Within r2SCAN+SOC, tetragonal platinum(II) sulfide (remark: The undoped crystal's own electrons and holes change the coefficient by 10 μV/K or more up to 10¹⁸ per cm³ at 600 K and up to 10¹⁹ at 900 K, and the second set's often at heavier doping and lower temperature too. Those values, of which some even have their sign reversed, hang on the gap, and on giving electrons and holes the same relaxation time. r2SCAN usually makes a gap too narrow. HSE06 gives these bands a gap of 1.48 eV) is found to have an intrinsic Seebeck coefficient at 600 K with DOS scattering of 47 μV/K and an intrinsic Seebeck coefficient at 900 K with DOS scattering of -130 μV/K.

Within HSE06+SOC, chalcopyrite silver gallium selenide (No. 122) is found to have an intrinsic Seebeck coefficient at 900 K with DOS scattering of -787 μV/K.

Within HSE06+SOC, cubic ordered Ga<sub>0.25</sub>Al<sub>0.75</sub>As (No. 215) is found to have an intrinsic Seebeck coefficient at 900 K with DOS scattering of -903 μV/K.

orthorhombic Bi<sub>2</sub>MgSr<sub>2</sub> (No. 36) was studied in r2SCAN+SOC (remark: The undoped crystal's own electrons and holes change the coefficient by 10 μV/K or more up to 10¹⁸ per cm³ at 600 K and up to 10¹⁹ at 900 K, and the second set's often at heavier doping and lower temperature too. Those values hang on the gap, and on giving electrons and holes the same relaxation time. r2SCAN usually makes a gap too narrow. HSE06 gives these bands a gap of 0.47 eV), where its intrinsic Seebeck coefficient at 600 K with DOS scattering equals -216 μV/K and its intrinsic Seebeck coefficient at 900 K with DOS scattering equals -170 μV/K.

monoclinic BiSb<sub>7</sub>Te<sub>12</sub> (No. 12) was studied in r2SCAN+SOC (remark: The undoped crystal's own electrons and holes change the coefficient by 10 μV/K or more up to 10¹⁸ per cm³ at 300 K, up to 10¹⁹ at 600 K and up to 10²⁰ at 900 K, and the second set's often at heavier doping and lower temperature too. Those values hang on the gap, and on giving electrons and holes the same relaxation time. r2SCAN usually makes a gap too narrow. In the DFT code and without spin-orbit coupling, HSE06 gives these bands a gap of 0.48 eV), where its intrinsic Seebeck coefficient at 300 K with DOS scattering equals -169 μV/K, its intrinsic Seebeck coefficient at 600 K with DOS scattering equals -88 μV/K and its intrinsic Seebeck coefficient at 900 K with DOS scattering equals -63 μV/K.

Within HSE06+SOC, monoclinic Ag<sub>2</sub>GeTe<sub>3</sub> (No. 9) is found to have an intrinsic Seebeck coefficient at 300 K with DOS scattering of -474 μV/K, an intrinsic Seebeck coefficient at 600 K with DOS scattering of -245 μV/K and an intrinsic Seebeck coefficient at 900 K with DOS scattering of -170 μV/K.

Within r2SCAN+SOC, Sr5Te4Se (I4/mmm) is found to have an intrinsic Seebeck coefficient at 900 K with DOS scattering of -263 μV/K.

monoclinic ordered ZnSiAs<sub>1.5</sub>P<sub>0.5</sub> (No. 5) was studied in HSE06+SOC, where its intrinsic Seebeck coefficient at 900 K with DOS scattering equals 42 μV/K.

Within r2SCAN+SOC, AlGeSe (R-3m) (remark: The undoped crystal's own electrons and holes change the coefficient by 10 μV/K or more up to 10¹⁸ per cm³ at 900 K, and the second set's often at heavier doping and lower temperature too. Those values hang on the gap, and on giving electrons and holes the same relaxation time. r2SCAN usually makes a gap too narrow. HSE06 gives these bands a gap of 1.27 eV) is found to have an intrinsic Seebeck coefficient at 600 K with DOS scattering of 650 μV/K and an intrinsic Seebeck coefficient at 900 K with DOS scattering of 418 μV/K.

Bi3AsS6 (P21/m) was studied in r2SCAN+SOC (remark: The undoped crystal's own electrons and holes change the coefficient by 10 μV/K or more up to 10¹⁸ per cm³ at 600 K and up to 10²⁰ at 900 K, and the second set's often at heavier doping and lower temperature too. Those values, of which some even have their sign reversed, hang on the gap, and on giving electrons and holes the same relaxation time. r2SCAN usually makes a gap too narrow. HSE06 gives these bands a gap of 0.95 eV), where its intrinsic Seebeck coefficient at 600 K with DOS scattering equals -515 μV/K and its intrinsic Seebeck coefficient at 900 K with DOS scattering equals -353 μV/K.

hexagonal AuLuSi (No. 187) was studied in HSE06+SOC, where its intrinsic Seebeck coefficient at 300 K with DOS scattering equals 52 μV/K, its intrinsic Seebeck coefficient at 600 K with DOS scattering equals 66 μV/K and its intrinsic Seebeck coefficient at 900 K with DOS scattering equals 62 μV/K.

alpha-tin selenide (No. 62) was studied in r2SCAN+SOC (remark: The undoped crystal's own electrons and holes change the coefficient by 10 μV/K or more up to 10¹⁸ per cm³ at 900 K, and the second set's often at heavier doping and lower temperature too. Those values hang on the gap, and on giving electrons and holes the same relaxation time. r2SCAN usually makes a gap too narrow. HSE06 gives these bands a gap of 1.01 eV), where its intrinsic Seebeck coefficient at 600 K with DOS scattering equals -567 μV/K and its intrinsic Seebeck coefficient at 900 K with DOS scattering equals -378 μV/K.